Computed values

Formula, Symmetry, Case, Method, Result
orthorhombic Co₂NiRb₂S₄, No. 69, -, r2SCAN, principal component of the electric field gradient at the sulfur site 3.56 ×10²¹ V/m²; S quadrupolar asymmetry parameter ηQ 0.98; abs(CQ) for S 5.98 MHz; frequency of the uppermost S NQR line 3.44 MHz
Mg3(PO4)2·8H2O, C2/m, -, r2SCAN+rVV10, average Bader charge of Mg 1.77 e; average Bader charge of H 0.64 e; average Bader charge of P 3.87 e; average Bader charge of O -1.45 e
monoclinic Fe₂O₇Pt₂, No. 15, -, r2SCAN+U, modulus of rigidity (G) 90 GPa; modulus of elasticity 239 GPa
Sr2Ca3Si7, P-62m, -, r2SCAN, unscreened Drude plasma energy 2.49 eV; lowest bare plasma energy over all polarisations 1.14 eV; lowest volume plasmon energy Ep 13.36 eV; αs (opaque sample) 58 %; daylight transmittance of a 10 nm film 37 %; bandwidth of hyperbolic dispersion 0.21 eV
PdPt6Ge, Fmmm, -, r2SCAN, orbital-resolved DOS at EF for Pd 4d (eV⁻¹ per Pd atom) 0.95; orbital-resolved DOS at EF for Pt 5d (eV⁻¹ per Pt atom) 1.30; orbital-resolved DOS at EF for Ge 4s (eV⁻¹ per Ge atom) 0.085; orbital-resolved DOS at EF for Ge 4p (eV⁻¹ per Ge atom) 0.14
tetragonal Ga₄InRhY, No. 123, -, r2SCAN, number of electrons in occupied 5p states per In atom 2.0; EF-referenced center of mass of the occupied In 5p partial DOS -3.52 eV; number of electrons in occupied 4s states per Ga atom 1.1; EF-referenced center of mass of the occupied Ga 4s partial DOS -6.66 eV; number of electrons in occupied 4p states per Ga atom 1.9; EF-referenced center of mass of the occupied Ga 4p partial DOS -3.62 eV
rhombohedral Ba₂NiRhZn₆, No. 166, -, r2SCAN, mean Ba Bader volume 27.3 Å3; mean Ni Bader volume 17.8 Å3; mean Rh Bader volume 23.4 Å3; mean Zn Bader volume 19.7 Å3
rhombohedral HoRbSe₂, No. 166, conduction-band electrons, HSE06, maximum PF/τ at 300 K 12 ×10¹⁰ W/(m K² s); maximum PF/τ at 600 K 34 ×10¹⁰ W/(m K² s); maximum PF/τ at 900 K 60 ×10¹⁰ W/(m K² s)